{"formula": "RuCuZn3", "sg": "Cmcm, orthorhombic", "xc": "r2SCAN", "interband imaginary permittivity ε″ at 3 eV": 13, "interband imaginary permittivity ε″ at 5 eV": 8.6}
{"formula": "Cs3PdAu2Br9", "sg": "P-3m1", "xc": "r2SCAN+rVV10", "interband imaginary permittivity ε″ at 3 eV": 2.7, "interband imaginary permittivity ε″ at 5 eV": 0.89}
{"formula": "Sc3NiPt2In3", "sg": "P-62m, hexagonal", "xc": "r2SCAN", "interband imaginary permittivity ε″ at 0.5 eV": 25, "interband imaginary permittivity ε″ at 0.75 eV": 24, "interband imaginary permittivity ε″ at 1 eV": 24, "interband imaginary permittivity ε″ at 1.25 eV": 30, "interband imaginary permittivity ε″ at 1.5 eV": 27, "interband imaginary permittivity ε″ at 2 eV": 26}
{"formula": "Ba3Ag2", "sg": "I4/mmm, tetragonal", "xc": "r2SCAN+rVV10", "interband imaginary permittivity ε″ at 0.5 eV": 35, "interband imaginary permittivity ε″ at 0.75 eV": 27, "interband imaginary permittivity ε″ at 1 eV": 18, "interband imaginary permittivity ε″ at 1.25 eV": 15, "interband imaginary permittivity ε″ at 1.5 eV": 11, "interband imaginary permittivity ε″ at 2 eV": 6.4}
{"formula": "Ba2RhPt3Ge4", "sg": "P-4m2, tetragonal", "xc": "r2SCAN", "interband imaginary permittivity ε″ at 0.5 eV": 43, "interband imaginary permittivity ε″ at 0.75 eV": 37, "interband imaginary permittivity ε″ at 1 eV": 40, "interband imaginary permittivity ε″ at 1.25 eV": 26, "interband imaginary permittivity ε″ at 1.5 eV": 24, "interband imaginary permittivity ε″ at 2 eV": 12}
{"formula": "Rh2HfGa", "sg": "P4/mmm, tetragonal", "xc": "r2SCAN", "interband imaginary permittivity ε″ at 0.5 eV": 34, "interband imaginary permittivity ε″ at 0.75 eV": 29, "interband imaginary permittivity ε″ at 1 eV": 12, "interband imaginary permittivity ε″ at 1.25 eV": 11, "interband imaginary permittivity ε″ at 1.5 eV": 12, "interband imaginary permittivity ε″ at 2 eV": 19}
{"formula": "ScHf2Rh", "sg": "Immm, orthorhombic", "xc": "r2SCAN", "interband imaginary permittivity ε″ at 3 eV": 12, "interband imaginary permittivity ε″ at 5 eV": 11}
{"formula": "Ti4Ir5In", "sg": "P4/mmm, tetragonal", "xc": "r2SCAN", "interband imaginary permittivity ε″ at 0.5 eV": 53, "interband imaginary permittivity ε″ at 0.75 eV": 38, "interband imaginary permittivity ε″ at 1 eV": 27, "interband imaginary permittivity ε″ at 1.25 eV": 17, "interband imaginary permittivity ε″ at 1.5 eV": 14, "interband imaginary permittivity ε″ at 2 eV": 18}
{"formula": "CaRuB", "sg": "P-6m2", "xc": "r2SCAN", "interband imaginary permittivity ε″ at 0.5 eV": 0.01, "interband imaginary permittivity ε″ at 0.75 eV": 0.25, "interband imaginary permittivity ε″ at 1 eV": 3.6, "interband imaginary permittivity ε″ at 1.25 eV": 9.8, "interband imaginary permittivity ε″ at 1.5 eV": 11, "interband imaginary permittivity ε″ at 2 eV": 19}
{"formula": "TlAg2InSe4", "sg": "I-4, tetragonal", "xc": "r2SCAN+rVV10", "interband imaginary permittivity ε″ at 0.5 eV": 3.6, "interband imaginary permittivity ε″ at 0.75 eV": 3.6, "interband imaginary permittivity ε″ at 1 eV": 3.8, "interband imaginary permittivity ε″ at 1.25 eV": 4.7, "interband imaginary permittivity ε″ at 1.5 eV": 8.1, "interband imaginary permittivity ε″ at 2 eV": 5.7}
{"formula": "VFeZn", "sg": "P3m1", "xc": "r2SCAN", "interband imaginary permittivity ε″ at 0.5 eV": 46, "interband imaginary permittivity ε″ at 0.75 eV": 35, "interband imaginary permittivity ε″ at 1 eV": 40, "interband imaginary permittivity ε″ at 1.25 eV": 34, "interband imaginary permittivity ε″ at 1.5 eV": 26, "interband imaginary permittivity ε″ at 2 eV": 28}
{"formula": "SrPdAs", "sg": "P-6m2, hexagonal", "xc": "r2SCAN", "interband imaginary permittivity ε″ at 3 eV": 5.3, "interband imaginary permittivity ε″ at 5 eV": 5.4}
{"formula": "YPtCuAl2", "sg": "I4mm", "xc": "r2SCAN", "interband imaginary permittivity ε″ at 0.5 eV": 89, "interband imaginary permittivity ε″ at 0.75 eV": 53, "interband imaginary permittivity ε″ at 1 eV": 36, "interband imaginary permittivity ε″ at 1.25 eV": 29, "interband imaginary permittivity ε″ at 1.5 eV": 19, "interband imaginary permittivity ε″ at 2 eV": 11}
{"formula": "Pd3Zn", "sg": "I4/mmm", "xc": "r2SCAN", "interband imaginary permittivity ε″ at 0.5 eV": 67, "interband imaginary permittivity ε″ at 0.75 eV": 38, "interband imaginary permittivity ε″ at 1 eV": 32, "interband imaginary permittivity ε″ at 1.25 eV": 29, "interband imaginary permittivity ε″ at 1.5 eV": 27, "interband imaginary permittivity ε″ at 2 eV": 23}
{"formula": "LaRhPd", "sg": "Imma, orthorhombic", "xc": "r2SCAN", "interband imaginary permittivity ε″ at 0.5 eV": 45, "interband imaginary permittivity ε″ at 0.75 eV": 37, "interband imaginary permittivity ε″ at 1 eV": 33, "interband imaginary permittivity ε″ at 1.25 eV": 39, "interband imaginary permittivity ε″ at 1.5 eV": 39, "interband imaginary permittivity ε″ at 2 eV": 23}
{"formula": "CrZn2Ga", "sg": "P4/mmm, tetragonal", "xc": "r2SCAN", "interband imaginary permittivity ε″ at 3 eV": 17, "interband imaginary permittivity ε″ at 5 eV": 8.4}